- SrCo3B (space group Imma): HISS (remark: doubtful: it relaxed to a cell whose proportions differ from the given one's by over 8%) cell volume (Z = 4) 344.2 Å³
- W3Au5 (space group Im-3m): optB88-vdW cell volume (16 atoms) 275.7 Å³, volume per atom 17.23 Å³
- Tm4Fe3Al16 (space group P4/mmm): GGA-PBE cell volume (Z = 1) 401.1 Å³
- niobium phosphide (space group Fm-3m): GGA-PBEsol cell volume 126.5 Å³, number of atoms in the cell 8
- IrAl3 (space group R-3m): r²SCAN cell volume (hexagonal axes, 12 atoms) 180.7 Å³, volume per atom 15.06 Å³
- Zn4S3Te (space group R3m): HSE cell volume (hexagonal axes) 529.8 Å³, number of formula units Z 3, volume per atom 22.07 Å³
- octalithium stannate (space group P63cm): r²SCAN cell volume 294.6 Å³, number of formula units Z 2, volume per atom 9.821 Å³
- 211 MAX phase Lu2SnC: r²SCAN cell volume 164.0 Å³, number of formula units Z 2
- K3BrI2 (space group P4/mmm): GGA-PBEsol cell volume (Z = 1) 212.8 Å³
- InGa3As4 (space group R3m): GFN1-xTB (tight binding) cell volume (hexagonal axes) 584.1 Å³, number of formula units Z 3
- Ta2VO7 (space group C2): r²SCAN+U+rVV10 cell volume (Z = 6) 786.0 Å³, volume per atom 13.10 Å³
- LiBaAl3N4 (space group P42/m): r²SCAN+rVV10 cell volume (36 atoms) 431.3 Å³
- PaCCl (space group P213): r²SCAN+rVV10 cell volume (Z = 4) 235.8 Å³
- BaPtAs2 (space group Cmcm): r²SCAN cell volume 376.2 Å³, number of formula units Z 4
- Zn2OS (space group Pmmn): r²SCAN cell volume (8 atoms) 108.1 Å³
- SnSiS2F2 (space group Pmn21): LDA cell volume 230.1 Å³, number of formula units Z 2
- ZrHfSiO6 (space group P2): GGA-PBEsol cell volume (Z = 1) 186.1 Å³
- Ag3PtAu4Al8 (space group P1): r²SCAN cell volume 269.9 Å³, number of formula units Z 1
- barium nickel pyrophosphate (space group P-1): PBE+U cell volume (22 atoms) 297.0 Å³, volume per atom 13.50 Å³
- AlGa3Ge2O10 (space group Cm): GGA-PBEsol cell volume (32 atoms) 339.4 Å³
- CaGe4O9 (space group C2): r²SCAN+rVV10 cell volume (Z = 2) 336.0 Å³
- CaZr4Se8 (space group R-3m): r²SCAN cell volume (hexagonal axes) 1035 Å³, number of atoms in the cell 39
- CuFeP (space group P-62m): GGA-PBE cell volume 107.9 Å³, number of formula units Z 3
- MnPt (space group P4/mmm): r²SCAN0 cell volume (2 atoms) 30.16 Å³